Calculated properties

formula; symmetry; theory; result
Na₂Ra₂UO₂S₄; P-1, No. 2; r²SCAN; "EFG tensor eigenvalue Vzz for Na -0.94 ×10²¹ V/m²; (Vxx − Vyy)/Vzz at the Na site 0.98; Na quadrupolar coupling constant CQ (absolute value) 2.36 MHz; maximum sodium nuclear quadrupole resonance (NQR) frequency 1.36 MHz; EFG tensor eigenvalue Vzz for Ra 19.1 ×10²¹ V/m²; (Vxx − Vyy)/Vzz at the Ra site 0.62"
SrAgTeI; R-3m, No. 166; r2SCAN+rVV10; "average Ag Bader charge 0.17 e; average Sr Bader charge 1.50 e; average Te Bader charge -0.90 e; average I Bader charge -0.77 e"
KHgF₃(110) [Pm-3m]/CuGaSe₂(110) [I-42d] heterostructure; -; r2SCAN+rVV10 with HSE06 band edges; "valence band offset (KHgF₃ relative to CuGaSe₂) -1.49 eV; conduction band offset (KHgF₃ relative to CuGaSe₂) -0.688 eV"
Ba₂AuIn₃Al₄; P-4m2, No. 115; r²SCAN; "In 5p orbital occupancy per atom 2.5; occupied In 5p band center relative to the Fermi level -2.79 eV; Al 3p orbital occupancy per atom 2.3; occupied Al 3p band center relative to the Fermi level -2.89 eV"